Task: estimate the PBEsol+DMFT result for Ru2PtPd (P4/mmm).
Answer: linear specific heat coefficient γ 19.480 mJ/(mol K²)

Task: estimate the r²SCAN+rVV10 result for melt-quenched amorphous Sb30Se46Te24 (remark: a learned potential made the glass).
Answer: vibrational entropy at 300 K 5.66 k_B per atom and ZPVE 20.0 meV per atom

Q: What does r²SCAN+rVV10 give for InGa3Se4 (P63mc)?
A: The phonon entropy at 50 K is 44.8 J/(mol K), the phonon entropy at 100 K is 114.4 J/(mol K), the phonon entropy at 200 K is 224.0 J/(mol K), the phonon entropy at 298 K is 296.8 J/(mol K), the phonon entropy at 600 K is 432.8 J/(mol K) and the phonon entropy at 1000 K is 533.6 J/(mol K).

Q: What does PBEsol+DMFT give for a (10-10)-oriented D019 TiCo3 surface (8.7 Å film)?
A: The linear specific heat coefficient γ is 27.176 mJ/(mol K²).

Task: estimate the r2SCAN meta-GGA result for Sc6ZnIn5 (Cmmm).
Answer: E above hull 18 meV per atom, cohesion energy 3.65 eV/atom, density of states at the Fermi energy 0.49 per eV per atom, bare electronic specific heat coefficient γ 14.0 mJ/(mol K²) and density ρ 5.81 g cm⁻³

Q: What does PBEsol+DMFT give for TiIr2B4 (Immm)?
A: The linear specific heat coefficient γ is 4.564 mJ/(mol K²).

Task: estimate the a learned potential, harmonic, on a structure that the potential relaxed and DFT didn't result for Y4CN (C2/m).
Answer: ω_upper/ω_lower of the lowest phonon gap (MLIP, 1 if none) 1.41, zero-point vibrational energy (ZPVE) from a machine-learning interatomic potential 43.5 meV per atom and S_vib (298 K, MLIP) 162.0 J/(mol K)

Task: estimate the r2SCAN meta-GGA result for CoSn-type NiIn.
Answer: molar heat capacity at constant volume at 50 K 15.4 J/(mol K), molar heat capacity at constant volume at 100 K 33.4 J/(mol K), molar heat capacity at constant volume at 200 K 44.6 J/(mol K), molar heat capacity at constant volume at 298 K 47.4 J/(mol K), molar heat capacity at constant volume at 600 K 49.2 J/(mol K) and molar heat capacity at constant volume at 1000 K 49.6 J/(mol K)

Task: estimate the r2SCAN meta-GGA result for ThMgHg (P-62m).
Answer: E above hull 0.0 meV per atom, cohesion energy 3.02 eV/atom, density of states at the Fermi energy 0.21 per eV per atom, bare electronic specific heat coefficient γ 1.50 mJ/(mol K²), density ρ 9.82 g cm⁻³ and energy of formation including the spin-orbit interaction -0.379 eV/atom

Task: estimate the PBEsol+DMFT result for CoIn2 (I4/mcm).
Answer: linear specific heat coefficient γ 6.144 mJ/(mol K²)

Q: What does r²SCAN+rVV10 give for K2CuCl3 (Pnma)?
A: The phonon entropy at 50 K is 31.8 J/(mol K), the phonon entropy at 100 K is 91.2 J/(mol K), the phonon entropy at 200 K is 178.8 J/(mol K), the phonon entropy at 298 K is 234.6 J/(mol K), the phonon entropy at 600 K is 337.2 J/(mol K) and the phonon entropy at 1000 K is 413.4 J/(mol K).

Task: estimate the r2SCAN meta-GGA result for Ca3Ag2Zn (Cmmm).
Answer: E above hull 40 meV per atom, cohesion energy 2.50 eV/atom, density of states at the Fermi energy 0.75 per eV per atom, bare electronic specific heat coefficient γ 10.56 mJ/(mol K²) and density ρ 4.48 g cm⁻³

Task: estimate the r2SCAN meta-GGA result for Ca2Ni3PdGe4 (P-4m2).
Answer: E above hull 29 meV per atom, cohesion energy 4.35 eV/atom, density of states at the Fermi energy 0.52 per eV per atom, bare electronic specific heat coefficient γ 12.2 mJ/(mol K²) and density ρ 6.51 g cm⁻³

Task: estimate the r2SCAN meta-GGA result for Sr3Pt4Ge2 (C2/m).
Answer: E above hull 77 meV per atom, cohesion energy 4.89 eV/atom, density of states at the Fermi energy 0.38 per eV per atom, bare electronic specific heat coefficient γ 8.19 mJ/(mol K²), density ρ 9.40 g cm⁻³ and energy of formation including the spin-orbit interaction -0.871 eV/atom

Q: What does r2SCAN meta-GGA give for NiPt4 (I4/m)?
A: The E above hull is 33 meV per atom, the cohesion energy is 5.53 eV/atom, the density of states at the Fermi energy is 1.19 per eV per atom, the bare electronic specific heat coefficient γ is 14.00 mJ/(mol K²), the density ρ is 19.16 g cm⁻³ and the energy of formation including the spin-orbit interaction is -0.045 eV/atom.

Task: estimate the PBEsol+DMFT result for a (100)-oriented TbNiSb2 surface (P4/nmm) (6.4 Å film).
Answer: linear specific heat coefficient γ 8.048 mJ/(mol K²)

Q: What does r2SCAN meta-GGA give for LaRuAl4 (Pmma)?
A: The E above hull is 37 meV per atom, the cohesion energy is 4.72 eV/atom, the density of states at the Fermi energy is 0.40 per eV per atom, the bare electronic specific heat coefficient γ is 5.58 mJ/(mol K²) and the density ρ is 5.00 g cm⁻³.

Q: What does PBEsol+DMFT give for a sheet of NbV3Te8 (R-3m) (2 layers)?
A: The linear specific heat coefficient γ is 132.2 mJ/(mol K²).

Task: estimate the r2SCAN meta-GGA result for SrF (Fddd).
Answer: E above hull 83 meV per atom, cohesion energy 4.43 eV/atom, density of states at the Fermi energy 0.28 per eV per atom, bare electronic specific heat coefficient γ 1.32 mJ/(mol K²) and density ρ 3.34 g cm⁻³

Q: What does r²SCAN+rVV10 give for K3SiTe3 (C2/m)?
A: The molar heat capacity at constant volume at 50 K is 91.0 J/(mol K), the molar heat capacity at constant volume at 100 K is 134.4 J/(mol K), the molar heat capacity at constant volume at 200 K is 158.9 J/(mol K), the molar heat capacity at constant volume at 298 K is 166.6 J/(mol K), the molar heat capacity at constant volume at 600 K is 172.2 J/(mol K) and the molar heat capacity at constant volume at 1000 K is 173.6 J/(mol K).

Task: estimate the r2SCAN meta-GGA result for TiRhSi (Pnma).
Answer: E above hull 0.0 meV per atom, cohesion energy 5.96 eV/atom, density of states at the Fermi energy 0.84 per eV per atom, bare electronic specific heat coefficient γ 5.91 mJ/(mol K²) and density ρ 6.91 g cm⁻³

Q: What does r2SCAN meta-GGA give for Ni4Rh2Zn (C2/m)?
A: The E above hull is 54 meV per atom, the cohesion energy is 4.50 eV/atom, the density of states at the Fermi energy is 0.80 per eV per atom, the bare electronic specific heat coefficient γ is 13.23 mJ/(mol K²) and the density ρ is 10.05 g cm⁻³.

Q: What does r²SCAN+rVV10 give for melt-quenched amorphous Ta0.92Zr0.08O2.46 (remark: a learned potential made the glass)?
A: The vibrational entropy at 300 K is 2.44 k_B per atom and the ZPVE is 71.5 meV per atom.

Q: What does r2SCAN meta-GGA give for Ti2WC3 (C2/m)?
A: The E above hull is 41 meV per atom, the cohesion energy is 7.40 eV/atom, the density of states at the Fermi energy is 0.30 per eV per atom, the bare electronic specific heat coefficient γ is 4.26 mJ/(mol K²), the density ρ is 8.62 g cm⁻³ and the energy of formation including the spin-orbit interaction is -0.692 eV/atom.

Q: What does r²SCAN+rVV10 give for La6PtSe3S2 (C2/m)?
A: The E above hull is 19 meV per atom, the cohesion energy is 5.96 eV/atom, the density of states at the Fermi energy is 0.50 per eV per atom, the bare electronic specific heat coefficient γ is 14.0 mJ/(mol K²), the density ρ is 6.76 g cm⁻³ and the energy of formation including the spin-orbit interaction is -2.145 eV/atom.

Task: estimate the r2SCAN meta-GGA result for Ti2GeSi3 (Pmmn).
Answer: equilibrium volume at 300 K 14.82 Å³/atom, mass density at 300 K 4.72 g cm⁻³, static-lattice bulk modulus 124 GPa, bulk modulus at 0 K 121 GPa, bulk modulus at 300 K 119 GPa and constant-pressure heat capacity at 300 K 133.2 J/(mol K)

Q: What does r2SCAN meta-GGA give for Ce2RhIn8 (P4/mmm)?
A: The phonon entropy at 50 K is 76 J/(mol K), the phonon entropy at 100 K is 205 J/(mol K), the phonon entropy at 200 K is 375 J/(mol K), the phonon entropy at 298 K is 481 J/(mol K), the phonon entropy at 600 K is 670 J/(mol K) and the phonon entropy at 1000 K is 810 J/(mol K).

Task: estimate the r²SCAN+rVV10 result for amorphous C53H47 at 1.715 g/cm³ (remark: a learned potential made the glass).
Answer: vibrational entropy at 300 K 0.642 k_B per atom and ZPVE 235 meV per atom

Q: What does r2SCAN meta-GGA give for Cr2Rh8Pt (C2/m)?
A: The E above hull is 49 meV per atom, the cohesion energy is 5.20 eV/atom, the density of states at the Fermi energy is 1.04 per eV per atom, the bare electronic specific heat coefficient γ is 27.0 mJ/(mol K²), the density ρ is 12.33 g cm⁻³ and the energy of formation including the spin-orbit interaction is -0.094 eV/atom.

Task: estimate the PBEsol+DMFT at 600 K with a fixed double counting, paramagnetic result for B20 MnSi (P213) (double counting: fixed, bands: pbesol, kelvin: 600).
Answer: E_g (DMFT, paramagnetic) 0.0 eV, DFT+DMFT mass enhancement factor 1.80, DMFT electronic specific heat coefficient per formula unit 10.9 mJ/(mol K²), largest screened local moment along one axis from paramagnetic DMFT 0.70 μB and max. local √⟨m_z²⟩ (DMFT) 1.95 μB
Experimentally, MnSi (P213) has a band gap of 0 eV (a metal, no gap) and a Sommerfeld coefficient of 38 mJ/(mol K²) (early sample of moderate quality, heat capacity).

Task: estimate the r2SCAN meta-GGA result for LiAlSi4O10 (P2/c).
Answer: phonon entropy at 50 K 19 J/(mol K), phonon entropy at 100 K 59 J/(mol K), phonon entropy at 200 K 149 J/(mol K), phonon entropy at 298 K 234 J/(mol K), phonon entropy at 600 K 440 J/(mol K) and phonon entropy at 1000 K 622 J/(mol K)
When LiAlSi4O10 (petalite) is measured, the standard entropy is 233.2 J/(mol K) (298.15 K).

Q: What does r2SCAN meta-GGA give for CaIrSn (P4/nmm)?
A: The E above hull is 27 meV per atom, the cohesion energy is 4.77 eV/atom, the density of states at the Fermi energy is 0.46 per eV per atom, the bare electronic specific heat coefficient γ is 3.24 mJ/(mol K²), the density ρ is 8.41 g cm⁻³ and the energy of formation including the spin-orbit interaction is -0.597 eV/atom.